1. monoclinic Cu₂InGaTe₂Se₂ in C2, valence-band holes: r2SCAN with spin–orbit coupling (remark: The undoped crystal's own electrons and holes change the coefficient by 10 μV/K or more up to 10¹⁹ per cm³ at 600 K and up to 10¹⁹ at 900 K, and the second set's often at heavier doping and lower temperature too. Those values, of which some even have their sign reversed, hang on the gap, and on giving electrons and holes the same relaxation time. r2SCAN usually makes a gap too narrow. HSE06 gives these bands a gap of 0.84 eV) Seebeck coefficient at 300 K (doping 1e+18 per cm³) 430 μV/K, Seebeck coefficient at 300 K (doping 1e+19 per cm³) 252 μV/K, Seebeck coefficient at 300 K (doping 1e+20 per cm³) 117 μV/K, Seebeck coefficient at 300 K (doping 1e+21 per cm³) 50 μV/K
2. rhombohedral KDyS₂ in R3̄m, electron transport: hybrid DFT (HSE06) Seebeck coefficient at 300 K (doping 1e+18 per cm³) -531 μV/K, Seebeck coefficient at 300 K (doping 1e+19 per cm³) -334 μV/K, Seebeck coefficient at 300 K (doping 1e+20 per cm³) -152 μV/K, Seebeck coefficient at 300 K (doping 1e+21 per cm³) -42 μV/K
3. tetragonal Ca₂ZnSi₂O₇ in P4̄2₁m, valence-band holes: r2SCAN with spin–orbit coupling Seebeck coefficient at 300 K (doping 1e+18 per cm³) 664 μV/K, Seebeck coefficient at 300 K (doping 1e+19 per cm³) 466 μV/K, Seebeck coefficient at 300 K (doping 1e+20 per cm³) 271 μV/K, Seebeck coefficient at 300 K (doping 1e+21 per cm³) 103 μV/K
4. AlSiSe3 in P-31m, electrons: HSE06 with spin–orbit coupling Seebeck coefficient at 300 K (doping 1e+18 per cm³) -277 μV/K, Seebeck coefficient at 300 K (doping 1e+19 per cm³) -110 μV/K, Seebeck coefficient at 300 K (doping 1e+20 per cm³) -62 μV/K
5. tetragonal LuBi₂O₄I in P4/mmm, valence-band holes: HSE06 with spin–orbit coupling Seebeck coefficient at 300 K (doping 1e+18 per cm³) 605 μV/K, Seebeck coefficient at 300 K (doping 1e+19 per cm³) 407 μV/K, Seebeck coefficient at 300 K (doping 1e+20 per cm³) 210 μV/K, Seebeck coefficient at 300 K (doping 1e+21 per cm³) 47 μV/K
6. half-Heusler LiZnN, valence-band holes: r2SCAN with spin–orbit coupling (remark: The undoped crystal's own electrons and holes change the coefficient by 10 μV/K or more up to 10¹⁸ per cm³ at 900 K, and the second set's often at heavier doping and lower temperature too. Those values hang on the gap, and on giving electrons and holes the same relaxation time. r2SCAN usually makes a gap too narrow. HSE06 gives these bands a gap of 1.90 eV) Seebeck coefficient at 300 K (doping 1e+18 per cm³) 617 μV/K, Seebeck coefficient at 300 K (doping 1e+19 per cm³) 419 μV/K, Seebeck coefficient at 300 K (doping 1e+20 per cm³) 227 μV/K, Seebeck coefficient at 300 K (doping 1e+21 per cm³) 75 μV/K
7. monoclinic CaSn₅Se₆ in C2/m, valence-band holes: r2SCAN with spin–orbit coupling (remark: The undoped crystal's own electrons and holes change the coefficient by 10 μV/K or more up to 10¹⁹ per cm³ at 600 K and up to 10¹⁹ at 900 K, and the second set's often at heavier doping and lower temperature too. Those values hang on the gap, and on giving electrons and holes the same relaxation time. r2SCAN usually makes a gap too narrow. HSE06 gives these bands a gap of 0.35 eV) Seebeck coefficient at 300 K (doping 1e+18 per cm³) 300 μV/K, Seebeck coefficient at 300 K (doping 1e+19 per cm³) 170 μV/K, Seebeck coefficient at 300 K (doping 1e+20 per cm³) 89 μV/K, Seebeck coefficient at 300 K (doping 1e+21 per cm³) 33 μV/K
8. chalcopyrite CuBSe₂, electron transport: r2SCAN with spin–orbit coupling Seebeck coefficient at 300 K (doping 1e+18 per cm³) -394 μV/K, Seebeck coefficient at 300 K (doping 1e+19 per cm³) -206 μV/K, Seebeck coefficient at 300 K (doping 1e+20 per cm³) -92 μV/K, Seebeck coefficient at 300 K (doping 1e+21 per cm³) -42 μV/K
9. Sr2TaO3N in Cmcm, holes: HSE06 with spin–orbit coupling Seebeck coefficient at 300 K (doping 1e+18 per cm³) 530 μV/K, Seebeck coefficient at 300 K (doping 1e+19 per cm³) 332 μV/K, Seebeck coefficient at 300 K (doping 1e+20 per cm³) 138 μV/K, Seebeck coefficient at 300 K (doping 1e+21 per cm³) 20 μV/K
10. triclinic NbSe₂Cl₂ in P1̄, valence-band holes: r2SCAN with spin–orbit coupling (remark: The undoped crystal's own electrons and holes change the coefficient by 10 μV/K or more up to 10¹⁸ per cm³ at 900 K, and the second set's often at heavier doping and lower temperature too. Those values hang on the gap, and on giving electrons and holes the same relaxation time. r2SCAN usually makes a gap too narrow. HSE06 gives these bands a gap of 1.87 eV) Seebeck coefficient at 300 K (doping 1e+18 per cm³) 666 μV/K, Seebeck coefficient at 300 K (doping 1e+19 per cm³) 468 μV/K, Seebeck coefficient at 300 K (doping 1e+20 per cm³) 271 μV/K, Seebeck coefficient at 300 K (doping 1e+21 per cm³) 91 μV/K
11. thortveitite-type In₂Si₂O₇, electron transport: HSE06 with spin–orbit coupling Seebeck coefficient at 300 K (doping 1e+18 per cm³) -371 μV/K, Seebeck coefficient at 300 K (doping 1e+19 per cm³) -184 μV/K, Seebeck coefficient at 300 K (doping 1e+20 per cm³) -54 μV/K
12. tetragonal AlVO₄ in I4̄, valence-band holes: HSE06 with spin–orbit coupling Seebeck coefficient at 300 K (doping 1e+18 per cm³) 774 μV/K, Seebeck coefficient at 300 K (doping 1e+19 per cm³) 576 μV/K, Seebeck coefficient at 300 K (doping 1e+20 per cm³) 377 μV/K, Seebeck coefficient at 300 K (doping 1e+21 per cm³) 179 μV/K
13. hexagonal MoNiP₂ in P6₃/mmc, valence-band holes: r2SCAN with spin–orbit coupling (remark: The undoped crystal's own electrons and holes change the coefficient by 10 μV/K or more up to 10²¹ per cm³ at 300 K, up to 10²¹ at 600 K and up to 10²¹ at 900 K, and the second set's often at heavier doping and lower temperature too. Those values, of which some even have their sign reversed, hang on the overlap, and on giving electrons and holes the same relaxation time. r2SCAN can close a real gap. HSE06 gives these bands no gap) Seebeck coefficient at 300 K (doping 1e+21 per cm³) -1 μV/K
14. double perovskite Ca₂LuNbO₆, valence-band holes: r2SCAN with spin–orbit coupling Seebeck coefficient at 300 K (doping 1e+18 per cm³) 720 μV/K, Seebeck coefficient at 300 K (doping 1e+19 per cm³) 522 μV/K, Seebeck coefficient at 300 K (doping 1e+20 per cm³) 330 μV/K, Seebeck coefficient at 300 K (doping 1e+21 per cm³) 162 μV/K
15. cubic TiFeRhAl in F4̄3m, electron transport: HSE06 with spin–orbit coupling Seebeck coefficient at 300 K (doping 1e+18 per cm³) -707 μV/K, Seebeck coefficient at 300 K (doping 1e+19 per cm³) -509 μV/K, Seebeck coefficient at 300 K (doping 1e+20 per cm³) -312 μV/K, Seebeck coefficient at 300 K (doping 1e+21 per cm³) -123 μV/K
16. tetragonal NiPd₃S₄ in P4₂/m, electron transport: r2SCAN with spin–orbit coupling (remark: The undoped crystal's own electrons and holes change the coefficient by 10 μV/K or more up to 10¹⁸ per cm³ at 300 K, up to 10¹⁹ at 600 K and up to 10²⁰ at 900 K, and the second set's often at heavier doping and lower temperature too. Those values hang on the gap, and on giving electrons and holes the same relaxation time. r2SCAN usually makes a gap too narrow. HSE06 gives these bands a gap of 1.06 eV) Seebeck coefficient at 300 K (doping 1e+18 per cm³) -411 μV/K, Seebeck coefficient at 300 K (doping 1e+19 per cm³) -241 μV/K, Seebeck coefficient at 300 K (doping 1e+20 per cm³) -84 μV/K, Seebeck coefficient at 300 K (doping 1e+21 per cm³) -41 μV/K
17. orthorhombic K₃SbS₄, electron transport: HSE06 with spin–orbit coupling Seebeck coefficient at 300 K (doping 1e+18 per cm³) -480 μV/K, Seebeck coefficient at 300 K (doping 1e+19 per cm³) -291 μV/K, Seebeck coefficient at 300 K (doping 1e+20 per cm³) -137 μV/K, Seebeck coefficient at 300 K (doping 1e+21 per cm³) -39 μV/K
18. rhombohedral CsPt₂Se₃ in R3̄m, valence-band holes: r2SCAN with spin–orbit coupling (remark: The undoped crystal's own electrons and holes change the coefficient by 10 μV/K or more up to 10¹⁹ per cm³ at 900 K, and the second set's often at heavier doping and lower temperature too. Those values, of which some even have their sign reversed, hang on the gap, and on giving electrons and holes the same relaxation time. r2SCAN usually makes a gap too narrow. HSE06 gives these bands a gap of 1.59 eV) Seebeck coefficient at 300 K (doping 1e+18 per cm³) 640 μV/K, Seebeck coefficient at 300 K (doping 1e+19 per cm³) 442 μV/K, Seebeck coefficient at 300 K (doping 1e+20 per cm³) 249 μV/K, Seebeck coefficient at 300 K (doping 1e+21 per cm³) 87 μV/K
19. cubic CsLiMoO₄, valence-band holes: r2SCAN with spin–orbit coupling Seebeck coefficient at 300 K (doping 1e+18 per cm³) 814 μV/K, Seebeck coefficient at 300 K (doping 1e+19 per cm³) 616 μV/K, Seebeck coefficient at 300 K (doping 1e+20 per cm³) 418 μV/K, Seebeck coefficient at 300 K (doping 1e+21 per cm³) 219 μV/K
20. Ba2P7Br in P21/m, holes: HSE06 with spin–orbit coupling Seebeck coefficient at 300 K (doping 1e+18 per cm³) 549 μV/K, Seebeck coefficient at 300 K (doping 1e+19 per cm³) 351 μV/K, Seebeck coefficient at 300 K (doping 1e+20 per cm³) 165 μV/K, Seebeck coefficient at 300 K (doping 1e+21 per cm³) 45 μV/K
21. Ba(SCN)2 in C2/c, electrons: r2SCAN with spin–orbit coupling Seebeck coefficient at 300 K (doping 1e+18 per cm³) -700 μV/K, Seebeck coefficient at 300 K (doping 1e+19 per cm³) -502 μV/K, Seebeck coefficient at 300 K (doping 1e+20 per cm³) -308 μV/K, Seebeck coefficient at 300 K (doping 1e+21 per cm³) -126 μV/K
22. trigonal Sr₃Ga₃Ge₂NbO₁₄ in P321, valence-band holes: HSE06 with spin–orbit coupling Seebeck coefficient at 300 K (doping 1e+18 per cm³) 732 μV/K, Seebeck coefficient at 300 K (doping 1e+19 per cm³) 534 μV/K, Seebeck coefficient at 300 K (doping 1e+20 per cm³) 339 μV/K, Seebeck coefficient at 300 K (doping 1e+21 per cm³) 156 μV/K
23. HgMoO4 in C2/c, holes: HSE06 with spin–orbit coupling Seebeck coefficient at 300 K (doping 1e+18 per cm³) 611 μV/K, Seebeck coefficient at 300 K (doping 1e+19 per cm³) 414 μV/K, Seebeck coefficient at 300 K (doping 1e+20 per cm³) 226 μV/K, Seebeck coefficient at 300 K (doping 1e+21 per cm³) 82 μV/K
24. monoclinic Cu₂In₂SeS₃ in C2, valence-band holes: r2SCAN with spin–orbit coupling (remark: The undoped crystal's own electrons and holes change the coefficient by 10 μV/K or more up to 10¹⁹ per cm³ at 600 K and up to 10²⁰ at 900 K, and the second set's often at heavier doping and lower temperature too. Those values, of which some even have their sign reversed, hang on the gap, and on giving electrons and holes the same relaxation time. r2SCAN usually makes a gap too narrow. HSE06 gives these bands a gap of 1.09 eV) Seebeck coefficient at 300 K (doping 1e+18 per cm³) 562 μV/K, Seebeck coefficient at 300 K (doping 1e+19 per cm³) 374 μV/K, Seebeck coefficient at 300 K (doping 1e+20 per cm³) 206 μV/K, Seebeck coefficient at 300 K (doping 1e+21 per cm³) 78 μV/K